[r2SCAN] CoFe3B4 (Cm, no. 8) (remark: doubtful: it relaxed to a cell whose proportions differ from the given one's by over 8%): unit cell volume = 127.7 Å³, number of formula units Z = 2
[r2SCAN] FeBe15S16 (I-43m, no. 217): unit cell volume (64 atoms) = 946.6 Å³
[rev-vdW-DF2] BiSbSe3 (R3m, no. 160): volume of the unit cell (hexagonal axes) = 420.0 Å³, number of atoms in the cell = 15
[r2SCAN] GaZnNb4C2 (P-6m2, no. 187): conventional cell volume (8 atoms) = 116.2 Å³, volume per atom = 14.52 Å³